Computed values

| Compound | Symmetry | Method | Result |
|---|---|---|---|
| Cu2 La1 Si2 | Fmmm | PET-OMAD-S (machine-learned potential) | mean linear expansion coefficient α at room temperature 11.50 ×10⁻⁶ K⁻¹; Grüneisen coefficient at a temperature of 300 K 1.574; constant-pressure heat capacity at room temperature 117.00 J/(mol K); S(298.15 K) 157.55 J/(mol K) |
| Cu1 Fe5 Pt6 | Cmmm | DFT-r2SCAN | E_above_hull 13 meV/atom; energy of cohesion 5.43 eV atom⁻¹; total density of states (TDOS) at E_F 0.45 per eV per atom; unrenormalised electronic heat capacity coefficient 12.8 mJ/(mol K²); ρ 15.06 g/cm3; energy of formation including the spin-orbit interaction -0.308 eV atom⁻¹ |
| Ca1 Mn8 S16 | P-3m1 | r²SCAN+rVV10 | E_above_hull 34 meV/atom; energy of cohesion 4.09 eV atom⁻¹; total density of states (TDOS) at E_F 0.26 per eV per atom; unrenormalised electronic heat capacity coefficient 15.5 mJ/(mol K²); ρ 3.42 g/cm3 |
| La4CoIn | C2/m | DFT-r2SCAN | E_above_hull 29 meV/atom; energy of cohesion 4.07 eV atom⁻¹; total density of states (TDOS) at E_F 0.85 per eV per atom; unrenormalised electronic heat capacity coefficient 12.00 mJ/(mol K²); ρ 6.72 g/cm3 |
| Al2 Ni3 Ti1 | P4/mmm | DFT-r2SCAN | E_above_hull 71 meV/atom; energy of cohesion 4.88 eV atom⁻¹; total density of states (TDOS) at E_F 0.62 per eV per atom; unrenormalised electronic heat capacity coefficient 8.82 mJ/(mol K²); ρ 6.27 g/cm3 |
| As1 C2 S3 Sc6 | C2/m | DFT-r2SCAN | E_above_hull 40 meV/atom; energy of cohesion 5.89 eV atom⁻¹; total density of states (TDOS) at E_F 0.19 per eV per atom; unrenormalised electronic heat capacity coefficient 5.3 mJ/(mol K²); ρ 3.87 g/cm3 |
| FeCoP | Pnma | DFT-r2SCAN | Cv (T = 50 K) 6.9 J/(mol K); Cv (T = 100 K) 27.9 J/(mol K); Cv (T = 200 K) 54.0 J/(mol K); Cv (T = 298 K) 63.9 J/(mol K); Cv (T = 600 K) 71.7 J/(mol K); Cv (T = 1000 K) 73.8 J/(mol K) |
| ScRhAl2 | Cmcm | DFT-r2SCAN | E_above_hull 52 meV/atom; energy of cohesion 5.03 eV atom⁻¹; total density of states (TDOS) at E_F 0.58 per eV per atom; unrenormalised electronic heat capacity coefficient 5.48 mJ/(mol K²); ρ 4.93 g/cm3 |